Calculated properties

At the a learned potential, harmonic, on a structure that the potential relaxed and DFT didn't level, AgCdBeInTe4 in #82 shows a vibrational zero-point energy calculated with a machine learning force field of 27.3 meV atom⁻¹ and a S_vib (298 K, MLIP) of 331.2 J/(mol K).

According to PET-MAD, harmonic, on a structure that the potential relaxed and DFT didn't, Ba2HfNbTe6 in P3 has a vibrational zero-point energy calculated with a machine learning force field of 16.7 meV atom⁻¹ and a S_vib (298 K, MLIP) of 501 J/(mol K).